DFT results

| Crystal | Symmetry | Case | Method | Intragranular κ_lat along the a axis (grain size 100 nm) [W/(m·K)] | Intragrain lattice thermal conductivity along b for a grain size of 100 nm [W/(m·K)] | κ_L along c in a single 100 nm grain [W/(m·K)] |
|---|---|---|---|---|---|---|
| Bi1 Hf2 In1 Pt2 | I-42d | calculated at 600 K | DFT-r2SCAN | 2.9 | 2.9 | 2.6 |
| Cs2 Li1 O4 V1 | Cmc21 | calculated at 300 K | DFT-r2SCAN | 1.3 | 0.58 | 0.87 |
| defect chalcopyrite HgAl2S4 | - | calculated at 600 K | DFT-r2SCAN | 0.87 | 0.87 | 1.0 |
| Be1 Cu2 Ge1 Te4 | I-4 | calculated at 300 K | r2SCAN+rVV10 | 5.4 | 5.4 | 4.2 |